First-principles data

compound, space group, theory, result
BaTiO3 (BTO), Amm2, WC, unit cell volume (10 atoms) 127.8 Å³; volume per atom 12.78 Å³
CeBr3, P63/m, r2SCAN+U, unit cell volume (8 atoms) 250.7 Å³
TaNb3C4, Pmmm, MACE-MPA-0 (machine-learned potential), unit cell volume 90.96 Å³; number of atoms in the cell 8
lanthanum bismuth oxide (LaBiO2), R-3m, DFT-PBEsol, "unit cell volume (hexagonal axes, Z = 3) 247.8 Å³; volume per atom 20.65 Å³"
sodium barium oxide (NaBa3O2), Cmcm, r2SCAN+rVV10, unit cell volume (Z = 4) 1016 Å³
Zr3GeO8, I-42m, DFT-r2SCAN, unit cell volume (Z = 2) 264.4 Å³; volume per atom 11.02 Å³
Ta2Hf2Y3LaN10, P1, DFT-r2SCAN, unit cell volume 237.4 Å³; number of formula units Z 1
AgAuIn2Te4, P21, r2SCAN+rVV10, unit cell volume (16 atoms) 529.1 Å³
mercury molybdenum iodide (Hg2Mo3I8), P-1, r2SCAN+rVV10, unit cell volume (26 atoms) 923.0 Å³; volume per atom 35.50 Å³
wurtzite copper iodide, -, DFT-PBEsol, unit cell volume (Z = 2) 105.0 Å³
In4AsPSb2, I-4, DFT-PBEsol, unit cell volume 486.8 Å³; number of formula units Z 2
matlockite-type BaFCl, P4/nmm, SevenNet-l3i5 (machine-learned potential), unit cell volume 146.0 Å³; number of formula units Z 2; volume per atom 24.34 Å³
Bi2S2Te, Immm, DFT-HSE06, unit cell volume (10 atoms) 324.5 Å³
Ti-Nb-Cu-Al compound TiNbCu4Al2, Pmm2, DFT-r2SCAN, unit cell volume 111.2 Å³; number of atoms in the cell 8
CsRbPtCl6, F-43m, MACE-MPA-0 (machine-learned potential), unit cell volume (36 atoms) 1173 Å³
titanium iron aluminum silicide (Ti4Fe16AlSi11), I4/mmm, DFT-r2SCAN, unit cell volume (Z = 2) 688.6 Å³